Simulation summary

| Formula | Symmetry | Functional | Unit cell volume (hexagonal axes) [Å³] | Number of atoms in the cell |
|---|---|---|---|---|
| InBAl3N5 | R3m | r2SCAN | 315.0 | 30 |